Ti4Fe5Ga [P4/mmm] by DFT-r2SCAN → energy above hull 112 meV/atom, cohesive energy 4.67 eV/atom, states at Fermi level 0.23 per eV per atom, unenhanced Sommerfeld coefficient 5.3 mJ/(mol K²), density 7.17 g/cm³